Simulation summary

defect chalcopyrite ZnAl<sub>2</sub>Se<sub>4</sub> was studied in DFT (PBEsol), where its volume of the unit cell (14 atoms) equals 330.0 Å³ and its volume per atom equals 23.57 Å³.
KNaMg<sub>2</sub>F<sub>6</sub> (space group R3) was studied in r2SCAN meta-GGA, where its unit cell volume (hexagonal axes) equals 363.3 Å³ and its number of atoms in the cell equals 30.
β-Ag2Te (space group P21/c) was studied in B3LYP, where its unit-cell volume (12 atoms) equals 366.2 Å³ and its volume per atom equals 30.52 Å³.
Ca<sub>7</sub>Tl<sub>3</sub>O<sub>2</sub> (space group Cmmm) was studied in vdW-DF-cx, where its unit cell volume equals 549.8 Å³ and its number of atoms in the cell equals 24.
Li<sub>2</sub>CoSnS<sub>4</sub> (space group I-42m) was studied in DFT (PBEsol), where its unit cell volume equals 323.7 Å³, its number of formula units Z equals 2 and its volume per atom equals 20.23 Å³.
Within optB88-vdW, Cu is found to have a volume of the conventional unit cell (4 atoms) of 46.80 Å³.
Ba<sub>2</sub>CN<sub>2</sub>Cl<sub>2</sub> (space group C2/m) was studied in PET-OMAD-S (machine-learned potential), where its unit cell volume (14 atoms) equals 337.7 Å³.
Within SCAN+rVV10, Na<sub>2</sub>ZnSiS<sub>4</sub> (space group I-4) is found to have a unit cell volume of 342.4 Å³ and a number of formula units Z of 2.